Computed values

MnNi2Sb (P4/mmm, no. 123), keeping the MnNi2As lattice by PBEsol+DMFT → largest persistent d-electron local moment in the paramagnet 2.754 μB, largest instantaneous d-electron local moment 3.077 μB
CaNiO3(100) surface (I4/mcm, no. 140), film 10.1 angstroms in thickness by PBEsol+DMFT → largest persistent d-electron local moment in the paramagnet 0.149 μB, largest instantaneous d-electron local moment 1.268 μB, mass enhancement factor 1.204
VZrCN (P4mm, no. 99), keeping the TiZrCN lattice by PBEsol+DMFT → largest persistent d-electron local moment in the paramagnet 1.120 μB, largest instantaneous d-electron local moment 1.988 μB, mass enhancement factor 2.206
HfTaNi6 (P-6m2, no. 187) by PBEsol+DMFT → largest persistent d-electron local moment in the paramagnet 0.043 μB, largest instantaneous d-electron local moment 1.026 μB, mass enhancement factor 1.229
RhCo3Pt (R3m), (11-20) surface, 3.9 Å film by PBEsol+DMFT → largest persistent d-electron local moment in the paramagnet 1.562 μB, largest instantaneous d-electron local moment 1.891 μB, mass enhancement factor 3.446
Co2ZrSi2 (I4/mmm, no. 139) by PBEsol+DMFT → largest persistent d-electron local moment in the paramagnet 0.120 μB, largest instantaneous d-electron local moment 1.354 μB, mass enhancement factor 1.229
TaCoIr (Pmma, no. 51) by PBEsol+DMFT → largest persistent d-electron local moment in the paramagnet 0.171 μB, largest instantaneous d-electron local moment 1.471 μB, mass enhancement factor 1.260
Ti2Te (Cmcm) by PBEsol+DMFT → largest persistent d-electron local moment in the paramagnet 0.198 μB, largest instantaneous d-electron local moment 1.681 μB, mass enhancement factor 1.230
MnIr4Ga3 (I4/mmm), Mg substituting for Mn, 1 in 4 by PBEsol+DMFT → largest persistent d-electron local moment in the paramagnet 3.848 μB, largest instantaneous d-electron local moment 3.967 μB
Mg2CdCu4O7 (R3m, no. 160) by PBEsol+DMFT → largest persistent d-electron local moment in the paramagnet 0.943 μB, largest instantaneous d-electron local moment 0.977 μB
HfZrIrCo (F-43m, no. 216) by PBEsol+DMFT (remark: not the ground state) → largest persistent d-electron local moment in the paramagnet 0.816 μB, largest instantaneous d-electron local moment 1.553 μB, mass enhancement factor 1.911
cubic Ni4N, +2.4% biaxial strain in (001), no Poisson relaxation by PBEsol+DMFT → largest persistent d-electron local moment in the paramagnet 0.823 μB, largest instantaneous d-electron local moment 1.078 μB
Ag2TiSe3 (Cmc21, no. 36), keeping the Ag2SnSe3 lattice by PBEsol+DMFT → largest persistent d-electron local moment in the paramagnet 0.026 μB, largest instantaneous d-electron local moment 1.499 μB
LiRuO3(11-20) surface (R-3c, no. 167), film 10.1 angstroms in thickness by PBEsol+DMFT → largest persistent d-electron local moment in the paramagnet 0.518 μB, largest instantaneous d-electron local moment 1.718 μB, mass enhancement factor 1.396
In3TiSn2O6 (C2/m, no. 12) by PBEsol+DMFT → largest persistent d-electron local moment in the paramagnet 0.302 μB, largest instantaneous d-electron local moment 1.390 μB, mass enhancement factor 1.516
HfNbCGe (P-3m1), on the lattice of HfNbCSn by PBEsol+DMFT → largest persistent d-electron local moment in the paramagnet 0.083 μB, largest instantaneous d-electron local moment 1.698 μB, mass enhancement factor 1.043
Sc3CoCu2 (P4/mmm), (101) surface, 9.0 Å film by PBEsol+DMFT → largest persistent d-electron local moment in the paramagnet 0.234 μB, largest instantaneous d-electron local moment 1.437 μB, mass enhancement factor 1.082
Mg3La2Co2(100) surface (C2/m, no. 12), film 5.0 angstroms in thickness by PBEsol+DMFT → largest persistent d-electron local moment in the paramagnet 0.280 μB, largest instantaneous d-electron local moment 1.449 μB, mass enhancement factor 1.318
MnCo2Pb (Fm-3m, no. 225), -0.75% [001] uniaxial strain by PBEsol+DMFT → largest persistent d-electron local moment in the paramagnet 3.582 μB, largest instantaneous d-electron local moment 3.724 μB
L21 TiFe2Ga, (001) biaxial strain, ε = +0.75% by PBEsol+DMFT → largest persistent d-electron local moment in the paramagnet 0.657 μB, largest instantaneous d-electron local moment 1.872 μB, mass enhancement factor 1.796
Au2NiGa (P4/mmm, no. 123) by PBEsol+DMFT → largest persistent d-electron local moment in the paramagnet 0.109 μB, largest instantaneous d-electron local moment 0.984 μB, mass enhancement factor 1.417
CoNi3Te4O4 (I4mm, no. 107) by PBEsol+DMFT → largest persistent d-electron local moment in the paramagnet 1.721 μB, largest instantaneous d-electron local moment 1.843 μB
W2VS4Te2 (P3m1, no. 156) by PBEsol+DMFT → largest persistent d-electron local moment in the paramagnet 0.831 μB, largest instantaneous d-electron local moment 2.062 μB, mass enhancement factor 1.666
SrPdSb, (11-20) film, about 9 Å thick (on the ordered crystal's own axes) by PBEsol+DMFT → largest persistent d-electron local moment in the paramagnet 0.030 μB, largest instantaneous d-electron local moment 0.585 μB, mass enhancement factor 1.005